First-principles data

Within MACE-MPA-0 (machine-learned potential), AgCuAl(010) surface [P2$_1$/m] (8.8 Å film) is found to have a surface energy of 0.8 J/m².
Sc$_3$Os$_3$Ge$_2$B(011) surface [Pnma] was studied in r²SCAN, where its surface energy equals 1.9 J/m².
Co$_2$TaAl(100) surface [P4/mmm] was studied in r²SCAN, where its surface energy equals 2.4 J/m².
Within r²SCAN, the (001) surface of ZrMnPt6 [P4/mmm] is found to have a surface energy of 2.0 J/m².
Within r²SCAN, ordered MgSe$_{0.5}$S$_{0.5}$(320) surface [Pna2$_1$] is found to have a surface energy of 0.6 J/m².
AgSnInSe$_3$(010) surface [Cmcm] (13.4 Å film) was studied in LDA (remark: doubtful: it includes the strain energy of another functional's geometry), where its surface energy equals 0.3 J/m².
BaSr$_2$Sc$_2$O$_6$(101) surface [I4/mmm] (4.0 Å film) was studied in r²SCAN, where its surface energy equals 0.8 J/m².
Within r²SCAN, a (1 3 0)-oriented N1 Ti3 Tl1 surface [Cmcm] is found to have a surface energy of 1.7 J/m².